Calculated properties

YScO₃/KTaₓNb₁₋ₓO₃ (x = 0.75) heterojunction, pseudomorphic on SrTiO₃(001) by a dielectric-dependent hybrid+SOC → valence-band edge of YScO₃ above that of KTa₀.₇₅Nb₀.₂₅O₃ 0.015 eV, calculated band gap of YScO₃ 6.835 eV, calculated band gap of KTa₀.₇₅Nb₀.₂₅O₃ 3.551 eV
MgS/GaAs heterojunction, pseudomorphic on GaAs(110) by HSE06+SOC → valence-band edge of MgS above that of GaAs -2.70 eV, calculated band gap of MgS 4.53 eV, calculated band gap of GaAs 1.30 eV
Zn₀.₈₇₅Cd₀.₁₂₅S₀.₁₂₅Se₀.₈₇₅/AlₓGa₁₋ₓAs (x = 0.5625) heterojunction, pseudomorphic on GaAs(110) by HSE06+SOC → valence-band edge of Zn₀.₈₇₅Cd₀.₁₂₅S₀.₁₂₅Se₀.₈₇₅ above that of Al₀.₅₆₂₅Ga₀.₄₃₇₅As -0.711 eV, calculated band gap of Zn₀.₈₇₅Cd₀.₁₂₅S₀.₁₂₅Se₀.₈₇₅ 2.223 eV, calculated band gap of Al₀.₅₆₂₅Ga₀.₄₃₇₅As 1.943 eV
Ge/Zn₀.₈₁₂₅Cd₀.₀₆₂₅Mg₀.₁₂₅Se heterojunction, pseudomorphic on Ge(110) by HSE06+SOC → valence-band edge of Ge above that of Zn₀.₈₁₂₅Cd₀.₀₆₂₅Mg₀.₁₂₅Se 1.596 eV, calculated band gap of Ge 0.716 eV, calculated band gap of Zn₀.₈₁₂₅Cd₀.₀₆₂₅Mg₀.₁₂₅Se 2.341 eV
LaGaO₃/BaTiO₃ heterojunction, pseudomorphic on SrTiO₃(001) by a dielectric-dependent hybrid+SOC → valence-band edge of LaGaO₃ above that of BaTiO₃ -0.325 eV, calculated band gap of LaGaO₃ 5.777 eV, calculated band gap of BaTiO₃ 3.203 eV
GaN/AlₓGa₁₋ₓN (x = 0.5) heterojunction, pseudomorphic on GaN(0001) by HSE06+SOC (remark: this method failed a lab check: barrier for holes) → valence-band edge of GaN above that of Al₀.₅Ga₀.₅N 0.340 eV
β-(AlₓGa₁₋ₓ)₂O₃ (x = 0.375)/β-Al₀.₅In₀.₂₅Ga₁.₂₅O₃ heterojunction, pseudomorphic on β-Ga₂O₃(001) by a dielectric-dependent hybrid+SOC (remark: this method failed a lab check: barrier for holes) → valence-band edge of β-Al₀.₇₅Ga₁.₂₅O₃ above that of β-Al₀.₅In₀.₂₅Ga₁.₂₅O₃ -0.103 eV
In0.125Ga0.875N/Al0.4375Ga0.5625N on GaN(0001) by HSE06+SOC (remark: this method failed a lab check: barrier for holes) → valence-band edge of In₀.₁₂₅Ga₀.₈₇₅N above that of Al₀.₄₃₇₅Ga₀.₅₆₂₅N 0.415 eV